First-principles data

TiTa2Mo in P4/mmm by PET-MAD-S 1.6 (machine-learned potential) => formation energy per atom -0.11 eV per atom
BiSn2Te3 in Immm by r²SCAN+rVV10 => elastic stiffness constant C11 85.0 GPa, elastic stiffness constant C12 20.6 GPa, elastic stiffness constant C13 53.5 GPa, elastic stiffness constant C22 116 GPa, elastic stiffness constant C23 2.3 GPa, elastic stiffness constant C33 82.9 GPa
rhombohedral BiFeO3(11-20)/fluorite ThO2(110) interface by r²SCAN+rVV10 with HSE06 band edges => hole barrier from BiFeO3 into ThO2 0.927 eV, electron barrier from ThO2 into BiFeO3 -1.72 eV
Ir8Ni3 in C2/m, at 2.5 GPa by PET-MAD-S 1.6 (machine-learned potential) => average volume per atom 13.2 A^3/atom
HfZr2Ni4Sb4 in I-42m, at 600 K by r²SCAN => ω at 50% κph accumulation 56 1/cm, ω at 90% κph accumulation 145 1/cm
Ni2MnSi in P4/mmm by r²SCAN => Vzz(Ni) -5.36 ×10²¹ V/m², EFG asymmetry parameter η at the Ni site 0.21, Ni quadrupolar coupling magnitude 21.0 MHz, highest zero-field quadrupole resonance frequency of the Ni nuclei 10.6 MHz, Vzz(Mn) -4.30 ×10²¹ V/m², EFG asymmetry parameter η at the Mn site 0.06
V4O9 in C2/m by r²SCAN+U and PBEsol+U => frequency of the highest polar LO mode 1064 1/cm
Sr3CaPd in Cm by r²SCAN => compression modulus 17 GPa
Zr2IrGa in P21/m by r²SCAN => calculated band-gap energy (incl. SOC) 0.00 eV
Ta5Si3N in P63/mcm by r²SCAN => Vzz(Si) 4.59 ×10²¹ V/m², EFG asymmetry parameter η at the Si site 0.53, Vzz(N) -0.86 ×10²¹ V/m², EFG asymmetry parameter η at the N site 0.00, N quadrupolar coupling magnitude 0.425 MHz, highest zero-field quadrupole resonance frequency of the N nuclei 0.319 MHz
Ag2CdZn3Ga2S8 in P1, valence-band holes by r²SCAN + spin-orbit coupling => thermoelectric power at 900 K and a carrier density of 1e+18 cm⁻³ 749 μV K⁻¹, thermoelectric power at 900 K and a carrier density of 1e+19 cm⁻³ 551 μV K⁻¹, thermoelectric power at 900 K and a carrier density of 1e+20 cm⁻³ 354 μV K⁻¹, thermoelectric power at 900 K and a carrier density of 1e+21 cm⁻³ 169 μV K⁻¹
Li5Pd3 in Cmmm by r²SCAN => compression modulus 58 GPa
CuZn2GaS4 in I-42m, S vacancy by r²SCAN with HSE06 band edges => (+2/0) CTL above the VBM 0.75 eV, (+2/0) CTL below the CBM 1.88 eV, (0/-1) CTL above the VBM 2.05 eV, (0/-1) CTL below the CBM 0.58 eV, (-1/-2) CTL above the VBM 2.48 eV, (-1/-2) CTL below the CBM 0.15 eV
Ag5S3 in P1 by r²SCAN+rVV10 => formation energy per atom -0.07 eV per atom
SrRu2SiP in I4mm, (100) surface plane, 4.1 Å film by r²SCAN => average nearest-neighbor distance 2.438 Å, z_max − z_min of the slab's atomic positions 2.208 Å, closest atom–atom distance 2.237 Å
Tb2SnS5 in Pbam by r²SCAN => single-axis r.m.s. amplitude of vibration of S at 0 K 5.0 pm, single-axis r.m.s. amplitude of vibration of S at room temperature 8.3 pm, single-axis r.m.s. amplitude of vibration of Sn at 0 K 3.6 pm, single-axis r.m.s. amplitude of vibration of Sn at room temperature 8.0 pm, single-axis r.m.s. amplitude of vibration of Tb at 0 K 3.5 pm, single-axis r.m.s. amplitude of vibration of Tb at room temperature 8.4 pm